DFT results

According to r2SCAN+U+rVV10, Na2PbMnCl6 (R3) has a nearest neighbours (Mn–Cl) of 2.52 Å, a nearest neighbours (Na–Cl) of 2.70 Å and a nearest neighbours (Pb–Cl) of 2.82 Å.
At the r²SCAN level, La3Pd2Ga2 (Pbcm) shows a nearest neighbours (Pd–Ga) of 2.62 Å, a nearest neighbours (La–Pd) of 2.98 Å and a nearest neighbours (La–Ga) of 3.15 Å.
At the r²SCAN level, Ba4In5 (P63/mmc) shows a nearest neighbours (In–In) of 3.05 Å and a nearest neighbours (Ba–In) of 3.59 Å.
According to r2SCAN+rVV10, Na2LiTl3I6 (C2/m) has a nearest neighbours (Li–I) of 3.05 Å, a nearest neighbours (Na–I) of 3.19 Å and a nearest neighbours (Tl–I) of 3.45 Å.
According to r²SCAN, CrAu4Zn3 (R-3m) has a nearest neighbours (Au–Zn) of 2.66 Å and a nearest neighbours (Cr–Au) of 2.77 Å.
At the r²SCAN level, Li4Pt2PbGe (P-4m2) shows a nearest neighbours (Li–Pt) of 2.57 Å, a nearest neighbours (Pt–Ge) of 2.57 Å, a nearest neighbours (Li–Li) of 2.59 Å and a nearest neighbours (Li–Pb) of 2.83 Å.
According to r²SCAN, chalcopyrite AgGaS2 has a nearest neighbours (Ga–S) of 2.29 Å and a nearest neighbours (Ag–S) of 2.56 Å.
At the r2SCAN+rVV10 level, NbF5 (C2/m) shows a nearest neighbours (Nb–F) of 1.83 Å.
According to r²SCAN, V2Pd6Au (C2/m) has a nearest neighbours (V–Pd) of 2.68 Å, a nearest neighbours (Pd–Au) of 2.74 Å and a nearest neighbours (Pd–Pd) of 2.74 Å.
According to r2SCAN+rVV10, Na2AmSe3 (C2/m) has a nearest neighbours (Am–Se) of 2.83 Å and a nearest neighbours (Na–Se) of 2.91 Å.
At the r2SCAN+rVV10 level, CsLi2OsBr8 (P-1) shows a nearest neighbours (Li–Br) of 2.42 Å, a nearest neighbours (Os–Br) of 2.44 Å and a nearest neighbours (Cs–Br) of 3.70 Å.
According to r²SCAN, Ag2Al (P-62m) has a nearest neighbours (Ag–Al) of 2.71 Å.
According to r²SCAN, TiZn5 (Cmmm) has a nearest neighbours (Zn–Zn) of 2.57 Å and a nearest neighbours (Ti–Zn) of 2.69 Å.
According to r²SCAN, Ta6NbW2 (C2/m) has a nearest neighbours (Ta–W) of 2.77 Å and a nearest neighbours (Nb–W) of 2.83 Å.
At the r²SCAN level, Cu5Zn5Ga2 (R-3m) shows a nearest neighbours (Cu–Ga) of 2.42 Å and a nearest neighbours (Cu–Zn) of 2.44 Å.
At the r²SCAN level, NaCd2AlO4 (I-42m) shows a nearest neighbours (Al–O) of 1.77 Å, a nearest neighbours (Cd–O) of 2.19 Å and a nearest neighbours (Na–O) of 2.34 Å.